| Compound | Space group | Functional | Result |
|---|---|---|---|
| BeNO2P | Cc | HSE06 | calculated VBM–CBM gap 7.96 eV |
| In4SSe2Te | Cm | MACE-MPA-0 (machine-learned potential) | lowest zone-centre optic mode frequency (negative when imaginary) -35.59 1/cm |